First-principles data

## HgMg4S3Se2 [R3m]
DFT (PBEsol) results
cell volume V (hexagonal axes, 30 atoms): 734.6 Å³
volume per atom: 24.49 Å³

## Sb [Im-3m]
DFT (PBEsol) results
unit cell volume: 52.14 Å³
number of atoms in the cell: 2

## NbW2B6 [R-3m]
rev-vdW-DF2 results
cell volume V (hexagonal axes, 27 atoms): 243.0 Å³

## Cu6CTe [No. 187]
DFT-LDA results
cell volume V (Z = 1): 105.0 Å³

## rhombohedral lanthanum aluminum oxide [No. 167]
r2SCAN meta-GGA results
conventional cell volume (hexagonal axes): 326.7 Å³
number of formula units Z: 6
volume per atom: 10.89 Å³

## Hg2Cl [No. 166]
r²SCAN+D3 results
unit cell volume (hexagonal axes, Z = 6): 470.9 Å³

## RhPS [No. 198]
r²SCAN+rVV10 results
cell volume (Z = 4): 180.4 Å³

## ScTiCuAl4Si [No. 25]
DFT (PBEsol) results
volume of the unit cell (8 atoms): 120.7 Å³

## osmium ditelluride (OsTe2) [No. 205]
r2SCAN meta-GGA results
unit cell volume (Z = 4): 270.1 Å³

## Ba2Nb2O7 [No. 12]
AM05 results
unit-cell volume: 446.0 Å³
number of formula units Z: 2

## In4N2PSb [No. 8]
DFT-LDA results
unit-cell volume (16 atoms): 346.2 Å³

## D022 niobium trialuminide
DFT (PBEsol) results
unit cell volume (Z = 2): 125.0 Å³
volume per atom: 15.63 Å³

## nickelskutterudite (NiAs3) [Im-3]
r2SCAN meta-GGA results
volume of the unit cell: 579.2 Å³
number of formula units Z: 8

## diiron nitride (Fe2N) [No. 58]
r2SCAN meta-GGA results
volume of the conventional unit cell (Z = 2): 60.12 Å³

## InBiCl6 [P312]
SevenNet-0+D3(BJ) (machine-learned potential) results
volume of the unit cell: 234.0 Å³
number of atoms in the cell: 8

## MgPb3S4 [R-3m]
DFT (PBEsol) results
unit-cell volume (hexagonal axes, 24 atoms): 566.9 Å³

## K2HoScTe4 [No. 10]
r²SCAN+rVV10 results
unit cell volume: 266.2 Å³
number of formula units Z: 1

## NaBaPoBr [No. 129]
r2SCAN meta-GGA results
unit cell volume (Z = 2): 289.8 Å³

## Ag3GaO3 [R32]
DFT (PBEsol) results
volume of the conventional unit cell (hexagonal axes, Z = 3): 301.9 Å³

## beta1-Cu3Al [Fm-3m]
rev-vdW-DF2 results
conventional cell volume (16 atoms): 197.5 Å³

## CsNiF4 [No. 127]
r²SCAN+U results
cell volume V (12 atoms): 189.0 Å³

## VMo5 [No. 65]
DFT (PBEsol) results
unit cell volume (12 atoms): 179.0 Å³
volume per atom: 14.92 Å³

## Pb7S5Se2 [No. 166]
HSE06 hybrid DFT results
unit cell volume (hexagonal axes, Z = 3): 1149 Å³

## La2PtGa [P4/mmm]
r2SCAN meta-GGA results
volume of the conventional unit cell: 102.8 Å³
number of formula units Z: 1